Simulation summary

r2SCAN meta-GGA gives Rh$_{4}$GeSb$_{3}$ [Pm] (remark: metallic, and in good metals electrons carry most of the heat) a K/μ of 2.31, a longitudinal acoustic velocity of 4.92 km/s, a sound velocity v$_{T}$ (shear mode) of 2.58 km/s, a mean sound speed of 2.88 km/s, a θ$_{Debye}$ of 329 K and a minimum phonon thermal conductivity of 0.82 W/m·K.

r2SCAN + SOC predicts that hole carriers in TlKO [C2/m] has a thermopower S with 1e+18 carriers/cm³ at 900 K of 763 uV/K, a thermopower S with 1e+19 carriers/cm³ at 900 K of 568 uV/K, a thermopower S with 1e+20 carriers/cm³ at 900 K of 370 uV/K and a thermopower S with 1e+21 carriers/cm³ at 900 K of 178 uV/K.